{"compound": "rhombohedral SrNiZn2", "space_group": "R-3m", "method": "r²SCAN", "average QTAIM atomic volume of Sr [Å3]": 21.5, "average QTAIM atomic volume of Ni [Å3]": 21.4, "average QTAIM atomic volume of Zn [Å3]": 20.0}
{"compound": "triclinic LaMgFe2O6", "space_group": "P1", "method": "r2SCAN+U", "average QTAIM atomic volume of La [Å3]": 16.9, "average QTAIM atomic volume of Mg [Å3]": 5.2, "average QTAIM atomic volume of Fe [Å3]": 7.1, "average QTAIM atomic volume of O [Å3]": 12.4}
{"compound": "orthorhombic Y6Au5", "space_group": "Immm", "method": "r²SCAN", "average QTAIM atomic volume of Y [Å3]": 17.1, "average QTAIM atomic volume of Au [Å3]": 33.9}
{"compound": "tetragonal MgIn2Ga", "space_group": "P4/mmm", "method": "r²SCAN", "average QTAIM atomic volume of Mg [Å3]": 7.7, "average QTAIM atomic volume of In [Å3]": 28.0, "average QTAIM atomic volume of Ga [Å3]": 25.2}
{"compound": "ScHBrCl", "space_group": "P63mc", "method": "r2SCAN+rVV10", "average QTAIM atomic volume of Sc [Å3]": 9.6, "average QTAIM atomic volume of H [Å3]": 6.3, "average QTAIM atomic volume of Br [Å3]": 29.5, "average QTAIM atomic volume of Cl [Å3]": 26.5}
{"compound": "CsTl(SO4)2", "space_group": "R-3", "method": "r²SCAN", "average QTAIM atomic volume of Cs [Å3]": 36.2, "average QTAIM atomic volume of Tl [Å3]": 15.2, "average QTAIM atomic volume of S [Å3]": 3.6, "average QTAIM atomic volume of O [Å3]": 16.2}
{"compound": "orthorhombic Nb2Co3Ir3", "space_group": "Pmmm", "method": "r²SCAN", "average QTAIM atomic volume of Nb [Å3]": 11.6, "average QTAIM atomic volume of Co [Å3]": 11.1, "average QTAIM atomic volume of Ir [Å3]": 17.4}
{"compound": "cubic AuBi2", "space_group": "Pa-3", "method": "r2SCAN+rVV10", "average QTAIM atomic volume of Au [Å3]": 25.4, "average QTAIM atomic volume of Bi [Å3]": 29.0}
{"compound": "monoclinic Cu8Fe2O5(PO4)4", "space_group": "C2/m", "method": "r2SCAN+U", "average QTAIM atomic volume of Cu [Å3]": 10.6, "average QTAIM atomic volume of Fe [Å3]": 7.6, "average QTAIM atomic volume of P [Å3]": 2.8, "average QTAIM atomic volume of O [Å3]": 13.9}
{"compound": "monoclinic HfPdZn11", "space_group": "C2/m", "method": "r²SCAN", "average QTAIM atomic volume of Hf [Å3]": 16.6, "average QTAIM atomic volume of Pd [Å3]": 17.6, "average QTAIM atomic volume of Zn [Å3]": 14.2}
{"compound": "langasite-type Ba3Zn3(TeO6)(PO4)2", "method": "r²SCAN", "average QTAIM atomic volume of Ba [Å3]": 24.5, "average QTAIM atomic volume of Zn [Å3]": 10.3, "average QTAIM atomic volume of P [Å3]": 2.9, "average QTAIM atomic volume of Te [Å3]": 8.4, "average QTAIM atomic volume of O [Å3]": 15.1}
{"compound": "Fr2PuO4", "space_group": "I4/mmm", "method": "r2SCAN+U", "average QTAIM atomic volume of Fr [Å3]": 38.2, "average QTAIM atomic volume of Pu [Å3]": 13.9, "average QTAIM atomic volume of O [Å3]": 15.0}
{"compound": "orthorhombic Ba2GaSn3", "space_group": "Pmm2", "method": "r²SCAN", "average QTAIM atomic volume of Ba [Å3]": 30.7, "average QTAIM atomic volume of Ga [Å3]": 29.4, "average QTAIM atomic volume of Sn [Å3]": 38.0}
{"compound": "CaV3O(PO4)3", "space_group": "P21", "method": "r2SCAN+U", "average QTAIM atomic volume of Ca [Å3]": 12.5, "average QTAIM atomic volume of V [Å3]": 8.5, "average QTAIM atomic volume of P [Å3]": 2.8, "average QTAIM atomic volume of O [Å3]": 14.9}
{"compound": "tetragonal SrGa2Se4", "space_group": "I422", "method": "r2SCAN+rVV10", "average QTAIM atomic volume of Sr [Å3]": 20.1, "average QTAIM atomic volume of Ga [Å3]": 13.5, "average QTAIM atomic volume of Se [Å3]": 33.9}
{"compound": "Li3PaS4", "space_group": "P2/c", "method": "r²SCAN", "average QTAIM atomic volume of Li [Å3]": 3.9, "average QTAIM atomic volume of Pa [Å3]": 18.3, "average QTAIM atomic volume of S [Å3]": 31.4}
{"compound": "monoclinic BaPdSi4", "space_group": "C2/m", "method": "r²SCAN", "average QTAIM atomic volume of Ba [Å3]": 24.1, "average QTAIM atomic volume of Pd [Å3]": 22.6, "average QTAIM atomic volume of Si [Å3]": 19.0}
{"compound": "MgIr3Al2", "space_group": "P4/mmm", "method": "r²SCAN", "average QTAIM atomic volume of Mg [Å3]": 4.7, "average QTAIM atomic volume of Ir [Å3]": 23.2, "average QTAIM atomic volume of Al [Å3]": 4.2}